Simulation summary

We ran DFT-r2SCAN on V4Ni2P3 [Amm2, no. 38] and found that its states at the Fermi level per eV per atom of its element (V 3d) is 0.76, its states at the Fermi level per eV per atom of its element (Ni 3d) is 0.29 and its states at the Fermi level per eV per atom of its element (P 3p) is 0.074.
When La2Pt4AlSi3 [P-4m2] is calculated with DFT-r2SCAN, the states at the Fermi level per eV per atom of its element (La 5d) is 0.72, the states at the Fermi level per eV per atom of its element (La 4f) is 0.074, the states at the Fermi level per eV per atom of its element (Pt 5d) is 0.30, the states at the Fermi level per eV per atom of its element (Al 3p) is 0.49 and the states at the Fermi level per eV per atom of its element (Si 3p) is 0.38.
When La6RhZn5 [Immm, no. 71] is calculated with DFT-r2SCAN, the states at the Fermi level per eV per atom of its element (La 5d) is 0.92, the states at the Fermi level per eV per atom of its element (La 4f) is 0.12, the states at the Fermi level per eV per atom of its element (Rh 4d) is 0.27 and the states at the Fermi level per eV per atom of its element (Zn 3d) is 0.013.
When YMn2BC [Cm, no. 8] is calculated with DFT-r2SCAN, the states at the Fermi level per eV per atom of its element (Y 4d) is 0.18, the states at the Fermi level per eV per atom of its element (Mn 3d) is 0.44, the states at the Fermi level per eV per atom of its element (B 2p) is 0.14 and the states at the Fermi level per eV per atom of its element (C 2p) is 0.10.
When Mg8Zn2Ga3 [Cmmm, no. 65] is calculated with DFT-r2SCAN, the states at the Fermi level per eV per atom of its element (Zn 3d) is 0.003, the states at the Fermi level per eV per atom of its element (Ga 4s) is 0.099 and the states at the Fermi level per eV per atom of its element (Ga 4p) is 0.57.
We ran DFT-r2SCAN on RhNb3Te6 [P6_322, no. 182] and found that its states at the Fermi level per eV per atom of its element (Rh 4d) is 1.24, its states at the Fermi level per eV per atom of its element (Nb 4d) is 1.18, its states at the Fermi level per eV per atom of its element (Te 5s) is 0.043 and its states at the Fermi level per eV per atom of its element (Te 5p) is 0.26.
We ran DFT-r2SCAN on Y8Rh5C12 [C2/m, no. 12] and found that its states at the Fermi level per eV per atom of its element (Y 4d) is 0.24, its states at the Fermi level per eV per atom of its element (Rh 4d) is 0.23 and its states at the Fermi level per eV per atom of its element (C 2p) is 0.11.
When Heusler ScNi2In is calculated with DFT-r2SCAN, the states at the Fermi level per eV per atom of its element (Sc 3d) is 0.51, the states at the Fermi level per eV per atom of its element (Ni 3d) is 0.59, the states at the Fermi level per eV per atom of its element (In 5s) is 0.041 and the states at the Fermi level per eV per atom of its element (In 5p) is 0.42.